r²SCAN gives Ta₃Mo₂Bi₂ [I4/mmm] a M_tot per f.u. of 0.00 μ_B.

HSEsol predicts that PbSn₃Te₄ [Pm3̄m] has a M_tot per f.u. of 0.00 μ_B.

HSE06 predicts that MgIn2As2 [P63/mmc] has a magnetic moment of 0.00 μB/formula unit.

r²SCAN gives WTcO₄ [I4₁md] (remark: the magnetic order is undecided) a net magnetic moment of 0.99 μB/formula unit.

r²SCAN predicts that Pt₂NiCu₅ [R3m] (remark: another spin order may be lower) has a M_tot per f.u. of 0.97 μ_B.

PBE gives Sc₃Sb [Pm3̄m] a net magnetic moment of 2.0 μB/formula unit.

r²SCAN gives HfF4 [C2/c] a net magnetic moment of 0.00 μB per formula unit.

r²SCAN gives TiNb2Re [F-43m] a net magnetic moment of 0.00 μB per formula unit.

r2SCAN+U gives Fe4O5 [Cmcm] a net magnetic moment of 0.00 μB/formula unit.

r2SCAN+rVV10 predicts that CsHg₂VCl₈ [P1̄] has a magnetic moment of 0.00 μB/formula unit.

r²SCAN gives Ba2Ta7O9S [P4mm] a total magnetization of 0.00 μB per formula unit.

r2SCAN+rVV10 gives SeIBr₂ [Imm2] a magnetic moment of 0.00 μB/formula unit.

r²SCAN predicts that WCu₃ [P1] has a total spin moment per formula unit of 0.00 μB.

HSE06+D3 gives monazite CePO₄ a magnetic moment per formula unit of 1.00 μB.

PBEsol+SOC gives EuAuZn₂Ge [Fmm2] (remark: another spin order may be lower) a total spin moment of 6.73 μB/formula unit.

PBEsol+SOC predicts that Er₂O₂Se [P3̄m1] (remark: other calculations of this phase find no net moment) has a total magnetization of 5.60 μB per formula unit.